With rSCAN, we obtain for Pd3Zn in P-6m2 a cell volume V (4 atoms) of 58.43 Å³.
With r²SCAN+rVV10, we obtain for SbSiI7 in No. 173 a cell volume V of 773.3 Å³ and a number of formula units Z of 2.
With DFT-r2SCAN, we obtain for Nb2Ru3Co in No. 166 a cell volume V (hexagonal axes) of 264.3 Å³, a number of atoms in the cell of 18 and a volume per atom of 14.68 Å³.
With SevenNet-0 (machine-learned potential), we obtain for U2MoWN8 in No. 139 a cell volume V (24 atoms) of 267.1 Å³.
With MEAM (force field), we obtain for Mn2FeNi in No. 123 a cell volume V (Z = 1) of 47.41 Å³ and a volume per atom of 11.85 Å³.
With AM05, we obtain for Ti6AgTe2 in No. 189 a cell volume V of 160.4 Å³, a number of formula units Z of 1 and a volume per atom of 17.83 Å³.
Calculations on ZnTe in F-43m with PET-MAD-S 1.6 (machine-learned potential) yield a cell volume V of 228.1 Å³ and a number of formula units Z of 4.
With DFT-HSE06, we obtain for AgAuSc2O4 in No. 166 a cell volume V (hexagonal axes, 24 atoms) of 332.2 Å³.